When Se vacancy in Ag2GaAlSe4 (space group I-4) is calculated with DD-RSH-CAM, the transition level ε(2+/0) measured from the VBM is 1.01 eV, the transition level ε(2+/0) measured down from the CBM is 1.40 eV, the transition level ε(0/−) measured from the VBM is 1.90 eV, the transition level ε(0/−) measured down from the CBM is 0.51 eV, the transition level ε(−/2−) measured from the VBM is 2.41 eV and the transition level ε(−/2−) measured down from the CBM is 0.00 eV.
We ran r²SCAN+U+rVV10 on NaMn5Br12 (space group C2/m) and found that its Vzz(Na) is 0.28 ×10²¹ V/m², its Na-site field-gradient asymmetry parameter is 0.69, its magnitude of CQ(Na) is 0.708 MHz and its highest pure quadrupole resonance frequency of sodium is 0.380 MHz.
We ran DFT-r2SCAN on LiMgSbO4 (space group Imma) and found that its valence-band separation Ev1 − Ev2 is 0.07 eV.
When Zr5TaRu6 (space group Immm) is calculated with DFT-r2SCAN, the ⟨ε2^inter⟩ (800–2500 nm) is 32.
When Ca23ZrW7PoO48 (space group P-1) is calculated with r²SCANh, the calculated band-gap energy is 1.99 eV.
We ran DFT-r2SCAN on Ta4N5 (space group I4/m) (at 600 K) and found that its heat-carrier mean free path (median) is 31 nm, its median group speed of heat-conducting phonon modes is 2.9 km/s and its median relaxation time of heat-carrying phonons is 10 ps.
When valence-band holes in defect chalcopyrite CdGa2Te4 (space group I-4) is calculated with HSE06 + SOC, the thermopower at 900 K for a doping level of 1e+18 cm⁻³ is 632 uV/K, the thermopower at 900 K for a doping level of 1e+19 cm⁻³ is 435 uV/K, the thermopower at 900 K for a doping level of 1e+20 cm⁻³ is 250 uV/K and the thermopower at 900 K for a doping level of 1e+21 cm⁻³ is 101 uV/K.
When Ba6Gd2W3O18 (space group R-3m) is calculated with r²SCAN shifted to the HSE06 gap, the n(0) is 2.09, the clamped-ion dielectric permittivity ε(∞) is 4.35, the refractive index at 589 nm is 2.14, the birefringence in the long-wavelength limit is 0.044, the optical anisotropy Δn (589 nm) is 0.048 and the Abbe coefficient is 28.
We ran r²SCAN+U on Na2Ba6Mn2Ru2O17 (space group P63/mmc) and found that its in-plane (ab) electron effective mass is 4.2 m_e.
When CoPdO4 (space group P21/c) is calculated with DFT-HSE06, the calculated Eg (direct) is 1.13 eV.
When Ta2Fe4ZnSi (space group P4/mmm) (temperature: 300) is calculated with Boltzmann equation in r²SCAN+rVV10, the direction-averaged lattice thermal conductivity κL at room temperature from dispersion-corrected r2SCAN is 20.8 W m⁻¹ K⁻¹, the lowest principal lattice thermal conductivity at room temperature from the phonon Boltzmann equation with r2SCAN force constants is 19.08 W m⁻¹ K⁻¹, the κL anisotropy (max/min) at room temperature from the r²SCAN phonon BTE is 1.13, the r2SCAN BTE mode-averaged phonon linewidth normalized by frequency at room temperature is 0.33 % and the ratio of coherence conductivity κc to total lattice thermal conductivity κL at room temperature (BTE with the r2SCAN functional) is 0.48 %.
We ran r²SCAN+rVV10 on P6222 NbSi2(10-10) on C2/m In2Si2O7(010) and found that its d_min (film–substrate) is 1.83 Å and its interfacial dipole is -0.14 eV.
When the (011) facet of ordered Ba0.75Sr0.25MoO4 (space group P1) (2 O termination above 2 O and Ba2Mo2, from the bulk band edges) is calculated with DFT-r2SCAN, the CBM depth below vacuum is 2.75 eV.
We ran DFT-r2SCAN on YInAl2N4 (space group I-4) and found that its min. optical phonon freq. at Γ (imag. as negative) is 169.4 cm⁻¹.
We ran a dielectric-dependent hybrid + SOC on the junction between Sr0.5Ca0.5SnO3 and SrSn0.5Ti0.5O3, coherently strained to (001)-oriented SrSn0.5Ti0.5O3 and found that its valence band step from SrSn0.5Ti0.5O3 to Sr0.5Ca0.5SnO3 is -0.415 eV, its calculated bandgap of Sr0.5Ca0.5SnO3 is 4.731 eV and its calculated bandgap of SrSn0.5Ti0.5O3 is 5.251 eV.
We ran DFT-HSE06 on BaY4Ge3Si2O17 (space group P-1) and found that its calculated Eg (direct) is 5.75 eV, its mass density is 4.57 g/cc and its decomposition energy (negative if stable) is 0 meV atom⁻¹.
We ran DFT-r2SCAN on YIrGa (space group Pnma) and found that its elastic tensor component C44 is 63.4 GPa, its elastic tensor component C55 is 32.9 GPa and its elastic tensor component C66 is 16.6 GPa.
We ran DFT-r2SCAN on Ag2CuSbTe4 (space group I-42m) and found that its total magnetic moment per atom is 0.00 Bohr magnetons per atom.
When Pnma GdScO3(110) on R-3 CaPdF6(01-12) is calculated with r²SCAN+rVV10 with HSE06 band edges (remark: 4f levels left out), the valence band step from CaPdF6 to GdScO3 is 2.91 eV and the conduction band step from CaPdF6 to GdScO3 is 4.76 eV.
We ran r²SCAN+rVV10 on Ba3OSe2 (space group C2/c) (temperature: 300 K) and found that its cubic anharmonic force as a percentage of the harmonic force at classical thermal displacements is 21, its percentage contribution of four-phonon processes to the scattering of heat-carrying phonons is 15 and its Wigner coherence term as a percentage of total κL is 37.
When ordered K1.5Na0.5PO3F (space group P-3m1) is calculated with DFT-r2SCAN, the r2SCAN gap without SOC is 5.44 eV.
When In2SiS5 (space group P63/mmc) is calculated with r²SCAN+rVV10, the mass density is 4.02 g/cc, the decomposition energy (negative if stable) is 252 meV atom⁻¹ and the cohesive energy (E_coh) is 3.70 eV per atom.
When a F_{Te} center in ordered BeTe0.6Se0.4 (space group I-4m2) (Wyckoff position 4f (0, 0.5, 0.64)) is calculated with r²SCAN with HSE06 band edges, the transition level ε(+/0) measured from the VBM is 1.78 eV, the transition level ε(+/0) measured down from the CBM is 0.87 eV, the transition level ε(0/−) measured from the VBM is 1.88 eV and the transition level ε(0/−) measured down from the CBM is 0.78 eV.
We ran r²SCAN-L on a neutral V_{Mg} center in ordered Mg0.25Cd0.25Zn0.5O (space group P2/m) (32-atom supercell, referenced to the pure elements) (remark: doubtful: it includes the strain energy of another functional's geometry) and found that its formation enthalpy is 6.07 eV.
When BaMo3Se3 (space group P63/m) is calculated with DFT-r2SCAN, the vib. free energy (50 K) is 29 meV atom⁻¹, the vib. free energy (100 K) is 25 meV atom⁻¹, the vib. free energy (200 K) is 5 meV atom⁻¹, the vib. free energy (298 K) is -26 meV atom⁻¹, the vib. free energy (600 K) is -164 meV atom⁻¹ and the vib. free energy (1000 K) is -407 meV atom⁻¹.
We ran DFT-r2SCAN on SrN (space group C2/m) (remark: without LO-TO splitting) and found that its top zone-centre optical mode is 1484 cm⁻¹.
We ran r²SCAN with HSE06 band edges on Al on Be's site in BeSiAsP (space group Cc) (in the growth that favours it most) and found that its defect formation energy at the valence band maximum (q = +1) is -0.40 eV and its defect formation energy at the valence band maximum (q = 0) is 1.27 eV.
When LaI2 (space group I4/mmm) is calculated with vdW-DF3-opt2, the calculated band-gap energy is 0.00 eV. Experiment gives LaI2 (I4/mmm) a band gap of 0 eV (metallic, no gap).
We ran DFT-PBEsol on ordered TlCu3Se0.5S1.5 (space group Cm) and found that its highest phonon frequency at q = 0 for the cell used in the calculation is 335.1 cm⁻¹ and its energy relative to the composition-weighted average of TlCu3Se2 and TlCu3S2 in their C2/m forms is 3.486 meV atom⁻¹.
We ran DFT-r2SCAN on Y on Zr's site next to a vacancy of O in ZrSiO4 (space group I41/amd) and found that its metastable transition level ε(+/0) measured from the VBM is 2.93 eV and its metastable transition level ε(0/−) measured from the VBM is 2.60 eV.
When MnCr2SbO8 (space group Cmmm) is calculated with r²SCAN+U, the density of electronic states at εF is 0.17 per eV per atom.
We ran DFT (LDA) on the (10-11) surface of Zr3Rh2IrIn3 (space group P-6) and found that its surface formation energy is 1.80 J m⁻².